formula  symmetry  system  functional  result  expt.
silver ruthenium chloride (Ag₆RuCl₁₂)  R3̄  -  r2SCAN+rVV10  E$_{hull}$ 8 meV atom⁻¹; E$_{coh}$ per atom 2.87 eV per atom; DOS at the Fermi level 0.33 per eV per atom; γ$_{band}$ 14.8 mJ/(mol K²); calculated density 4.55 g/cm3  -
barium oxide BaO$_2$  C2/c, #15  -  r2SCAN  S$_{vib}$ at 50 K 9.6 J/(mol K); S$_{vib}$ at 100 K 30.9 J/(mol K); S$_{vib}$ at 200 K 66.3 J/(mol K); S$_{vib}$ at 298 K 90.9 J/(mol K); S$_{vib}$ at 600 K 138.6 J/(mol K); S$_{vib}$ at 1000 K 175.5 J/(mol K)  BaO2 (I4/mmm): standard entropy = 93.1 J/(mol K) (298 K)
Zr-Mo-Ru compound Zr$_3$MoRu$_2$  P4/mmm, #123  -  PBEsol+DMFT  electronic specific-heat coefficient γ 12.054 mJ/(mol K²)  -
tetragonal Al$_2$S$_3$  -  -  r2SCAN  S$_{vib}$ at 50 K 4.5 J/(mol K); S$_{vib}$ at 100 K 23.0 J/(mol K); S$_{vib}$ at 200 K 69.5 J/(mol K); S$_{vib}$ at 298 K 109.0 J/(mol K); S$_{vib}$ at 600 K 188.5 J/(mol K); S$_{vib}$ at 1000 K 251.0 J/(mol K)  Al2S3 (P61): standard entropy = 116.85 J/(mol K) (298 K)
silver copper cobalt oxide AgCu$_3$Co$_4$O$_{12}$  Im-3, #204  -  r2SCAN+U  E$_{hull}$ 134 meV atom⁻¹; DOS at the Fermi level 0.53 per eV per atom; γ$_{band}$ 24.8 mJ/(mol K²); calculated density 6.75 g/cm3  -
ScTi2Co3  P4/mmm  -  r2SCAN  E$_{hull}$ 0.0 meV atom⁻¹; E$_{coh}$ per atom 4.99 eV per atom; DOS at the Fermi level 0.38 per eV per atom; γ$_{band}$ 5.34 mJ/(mol K²); calculated density 6.25 g/cm3  -
Rb2AgPbF6  Fm-3m  -  r2SCAN  E$_{hull}$ 31 meV atom⁻¹; E$_{coh}$ per atom 3.60 eV per atom; DOS at the Fermi level 0.15 per eV per atom; γ$_{band}$ 3.5 mJ/(mol K²); calculated density 5.27 g/cm3; formation enthalpy with spin-orbit coupling -2.326 eV per atom  -
As$_3$La$_6$PS$_2$  C2/m, #12  -  r2SCAN+rVV10  E$_{hull}$ 7 meV atom⁻¹; E$_{coh}$ per atom 5.76 eV per atom; DOS at the Fermi level 0.31 per eV per atom; γ$_{band}$ 8.8 mJ/(mol K²); calculated density 5.75 g/cm3  -
Sc2CoIn  P4/mmm  -1% biaxial strain in the (100) plane  PBEsol+DMFT  electronic specific-heat coefficient γ 12.696 mJ/(mol K²)  -
A15 IrNb$_3$  -  -  PBEsol+DMFT  electronic specific-heat coefficient γ 8.224 mJ/(mol K²)  -
Ru3GaGe2  P-6m2  -  PBEsol+DMFT  electronic specific-heat coefficient γ 36.150 mJ/(mol K²)  -
MoS$_3$SnTe  P3m1, #156  -  PBEsol+DMFT  electronic specific-heat coefficient γ 3.108 mJ/(mol K²)  -
Rh2CoAl  P3m1  (11-20) surface, 8.0 Å film  PBEsol+DMFT  electronic specific-heat coefficient γ 36.380 mJ/(mol K²)  -
As$_2$Ce$_3$Sb  Immm, #71  element: Sb  a learned potential, harmonic, on a structure that the potential relaxed and DFT didn't  first phononic band gap edge ratio from a machine-learned interatomic potential (upper/lower, 1 when there is no gap) 1; zero-point energy from a machine-learned potential 23.0 meV atom⁻¹; S$_{vib}$ (298 K, MLIP) 237.6 J/(mol K); average vibrational frequency of Sb from a machine-learning potential 122 cm⁻¹; rms displacement of Sb along one axis at 298 K from a machine-learned potential 0.0811 Å  -
O$_8$SiZr$_3$  I-42m, #121  -  r2SCAN  Cv (T = 50 K) 20 J/(mol K); Cv (T = 100 K) 71 J/(mol K); Cv (T = 200 K) 158 J/(mol K); Cv (T = 298 K) 211 J/(mol K); Cv (T = 600 K) 270 J/(mol K); Cv (T = 1000 K) 288 J/(mol K)  -
double perovskite Ca$_2$O$_6$ScTa  -  -  r2SCAN  Cv (T = 50 K) 24 J/(mol K); Cv (T = 100 K) 79 J/(mol K); Cv (T = 200 K) 158 J/(mol K); Cv (T = 298 K) 196 J/(mol K); Cv (T = 600 K) 233 J/(mol K); Cv (T = 1000 K) 243 J/(mol K)  -
scandium cobalt silicide Sc$_2$CoSi  Amm2, #38  -  r2SCAN  E$_{hull}$ 110 meV atom⁻¹; E$_{coh}$ per atom 4.90 eV per atom; DOS at the Fermi level 0.59 per eV per atom; γ$_{band}$ 5.56 mJ/(mol K²); calculated density 4.22 g/cm3  -
Ti-Co-Ga compound Ti$_3$Co$_2$Ga$_3$  P-62m, #189  (10-10) surface plane, 11.4 Å thick  PBEsol+DMFT  electronic specific-heat coefficient γ 13.680 mJ/(mol K²)  -
barium lanthanum platinum antimonide BaLaPt$_2$Sb$_2$  P-3m1, #164  -  r2SCAN+rVV10  E$_{hull}$ 0.0 meV atom⁻¹; E$_{coh}$ per atom 5.27 eV per atom; DOS at the Fermi level 0.26 per eV per atom; γ$_{band}$ 3.66 mJ/(mol K²); calculated density 9.20 g/cm3; formation enthalpy with spin-orbit coupling -1.196 eV per atom  -
lithium oxide Li$_3$O  Pmmn, #59  -  PET-MAD, harmonic, on a structure that the potential relaxed and DFT didn't  first phononic band gap edge ratio from a machine-learned interatomic potential (upper/lower, 1 when there is no gap) 1; zero-point energy from a machine-learned potential 74.8 meV atom⁻¹; S$_{vib}$ (298 K, MLIP) 60.0 J/(mol K)  -
ZrMo  P4/nmm  -  r2SCAN  E$_{hull}$ 111 meV atom⁻¹; E$_{coh}$ per atom 5.65 eV per atom; DOS at the Fermi level 0.90 per eV per atom; γ$_{band}$ 4.22 mJ/(mol K²); calculated density 8.19 g/cm3  -
barium silver gold oxide Ba$_4$AgAuO$_6$  Cmcm, #63  -  r2SCAN  S$_{vib}$ at 50 K 46 J/(mol K); S$_{vib}$ at 100 K 132 J/(mol K); S$_{vib}$ at 200 K 271 J/(mol K); S$_{vib}$ at 298 K 372 J/(mol K); S$_{vib}$ at 600 K 568 J/(mol K); S$_{vib}$ at 1000 K 716 J/(mol K)  -
Ta-W-Nb compound TaW$_2$Nb  Immm, #71  -  PBEsol+DMFT  electronic specific-heat coefficient γ 6.688 mJ/(mol K²)  -
lanthanum gold oxide LaAuO$_2$  Immm, #71  -  r2SCAN  S$_{vib}$ at 50 K 16.8 J/(mol K); S$_{vib}$ at 100 K 43.2 J/(mol K); S$_{vib}$ at 200 K 86.0 J/(mol K); S$_{vib}$ at 298 K 118.0 J/(mol K); S$_{vib}$ at 600 K 181.6 J/(mol K); S$_{vib}$ at 1000 K 231.2 J/(mol K)  -